r2SCAN meta-GGA gives Ru2Rh [Cmcm, orthorhombic] an E_hull of 7 meV per atom, a cohesive energy per atom of 6.01 eV/atom, a DOS at the Fermi level of 0.83 per eV per atom, an unrenormalised electronic heat capacity coefficient of 5.85 mJ/(mol K²) and a density of 12.45 g/cm³. r2SCAN meta-GGA predicts that Zr2FePd9 [P4/mmm, tetragonal] has an E_hull of 0.0 meV per atom, a cohesive energy per atom of 5.04 eV/atom, a DOS at the Fermi level of 0.16 per eV per atom, an unrenormalised electronic heat capacity coefficient of 4.4 mJ/(mol K²) and a density of 10.69 g/cm³. r2SCAN meta-GGA gives FePd3Cu2 [P4/mmm, tetragonal] an E_hull of 9 meV per atom, a cohesive energy per atom of 4.28 eV/atom, a DOS at the Fermi level of 0.41 per eV per atom, an unrenormalised electronic heat capacity coefficient of 5.82 mJ/(mol K²) and a density of 10.34 g/cm³. r2SCAN meta-GGA gives Sc6BSe5 [C2/m] an E_hull of 0.0 meV per atom, a cohesive energy per atom of 5.28 eV/atom, a DOS at the Fermi level of 0.49 per eV per atom, an unrenormalised electronic heat capacity coefficient of 13.9 mJ/(mol K²) and a density of 4.76 g/cm³.